DFT (r2SCAN) gives tetragonal lithium zinc aluminum sulfide LiZn2AlS4 (P-42m, tetragonal) a total magnetic moment of 0.00 μB per formula unit.

DFT (r2SCAN) predicts that triclinic silver tin fluoride AgSnF6 (P-1, triclinic) has a magnetic moment of 0.00 μB/formula unit.

DFT (PBE) predicts that hexagonal Ru4SiGe (P-6m2, hexagonal) (remark: another spin order may be lower) has a magnetic moment of 1.60 μB per formula unit.

DFT (r2SCAN) gives orthorhombic titanium cobalt silicide Ti3Co2Si3 (Cmcm, orthorhombic) a net magnetic moment of 0.00 μB per formula unit.

DFT (r2SCAN) gives RhSn2 (Fm-3m) a net magnetic moment of 0.00 μB per formula unit.

DFT (r2SCAN) predicts that monoclinic calcium germanide CaGe (P2_1/c, monoclinic) has a net magnetic moment of 0.00 μB per formula unit.

vdW-DF2 predicts that orthorhombic Ti-W-Co compound Ti2WCo (Cmmm, orthorhombic) has a net magnetic moment of 0.22 μB/formula unit.

DFT (r2SCAN) gives CuAlBr4 (P-42c) a total spin moment per formula unit of 0.00 μB.

SCAN gives L12 YPd3 (Pm-3m, cubic) a total spin moment per formula unit of 0.00 μB.

rev-vdW-DF2 gives triclinic SbI3Br2Cl6 (P-1, triclinic) a total magnetic moment of 0.00 μB/formula unit.

DFT (r2SCAN) gives monoclinic TiSi29N40 (Pm, monoclinic) a total magnetic moment of 0.00 μB per formula unit.

DFT (PBEsol) gives tetragonal manganese iron nitride MnFeN2 (I-42d, tetragonal) a total spin moment of 0.00 μB per formula unit.